First-principles data

Formula  Theory  Work of separation [J/m²]  Shortest distance across [Å]  Contact potential [eV]
film of Im-3m Li(111) on Fddd TiGe2(001), coincidence cell 2  r2SCAN+rVV10  1.89  2.53  -0.973